MnPt3O6 (space group Cmmm) | r²SCAN+U and PBEsol+U | static k value 18
monoclinic Ga<sub>2</sub>SSe<sub>2</sub> (space group C2/m, no. 12) | evGW@r²SCAN | theoretical minimum vertical band gap 1.585 eV
orthorhombic Sr<sub>3</sub>TeS<sub>2</sub> (space group Immm, no. 71) | r²SCAN+rVV10 | energy offset between the first and second valence bands 0.24 eV
hexagonal V<sub>4</sub>C<sub>2</sub>AsSe (space group P-6m2, no. 187) | r²SCAN+SOC | atomic volume 12 A^3/atom
orthorhombic BaMnO<sub>2</sub>Br (space group Cmcm, no. 63) | r²SCAN+U | specific heat capacity at constant volume c<sub>V</sub> (T = 298 K) 0.345 J/g·K
WNi2 (space group Immm), (110) surface, 8.5 Å film | r2SCAN | mean NN distance 2.515 Å | slab thickness between the outermost nuclei 6.261 Å | smallest interatomic separation 2.507 Å
β-Al<sub>1.5</sub>Ga<sub>0.5</sub>O<sub>3</sub>/β-Al<sub>0.25</sub>Ga<sub>1.75</sub>O<sub>3</sub> heterostructure, pseudomorphic on β-Al<sub>1.25</sub>Ga<sub>0.75</sub>O<sub>3</sub>(−201) | a dielectric-dependent hybrid + spin-orbit coupling | CBO (second layer − the first layer) -1.102 eV | theoretical bandgap of the first layer 6.984 eV | theoretical bandgap of the second layer 5.501 eV
AuZn(110) (Pm-3m)/InS(100) (Pnnm) interface, coincidence cell 2 | r²SCAN+rVV10 with HSE06 band edges (remark: this method failed a lab check: a barrier's change between two metals on one substrate) | n-type barrier height 0.116 eV | p-type barrier height 1.77 eV
rhombohedral Ca<sub>2</sub>SnBr<sub>6</sub> (space group R-3m, no. 166), 119Sn Mössbauer spectroscopy | r²SCAN+rVV10 | Sn Mössbauer isomer shift with respect to CaSnO<sub>3</sub> or SnO<sub>2</sub> 4.27 mm/s | Sn quadrupole splitting -0.12 mm/s | electric field gradient (EFG) V<sub>zz</sub> at tin nuclei 1.43 ×10²¹ V/m² | EFG asymmetry parameter η at the Sn site 0.00
hexagonal Hf<sub>3</sub>Ti<sub>2</sub>Ge<sub>3</sub> (space group P6<sub>3</sub>/mcm, no. 193) | r2SCAN | ⟨V<sub>Bader</sub>⟩(Hf) 16.8 Å3 | ⟨V<sub>Bader</sub>⟩(Ti) 11.2 Å3 | ⟨V<sub>Bader</sub>⟩(Ge) 22.7 Å3
hexagonal sodium phosphide | r2SCAN | number of electrons in occupied 3p states per P atom 4.8 | centre of gravity of the occupied P 3p states with respect to the top of the valence band -0.81 eV
Ca3SnBr8 (space group R-3m), 119Sn Mössbauer spectrum | r²SCAN+rVV10 | Sn Mössbauer isomer shift with respect to CaSnO<sub>3</sub> or SnO<sub>2</sub> 4.27 mm/s | Sn quadrupole splitting -0.11 mm/s | electric field gradient (EFG) V<sub>zz</sub> at tin nuclei 1.37 ×10²¹ V/m² | EFG asymmetry parameter η at the Sn site 0.00